Simulation summary

Tl3SmSc2Te6 in C2/m
functional: r2SCAN+rVV10
mean atomic volume: 32 Å3/atom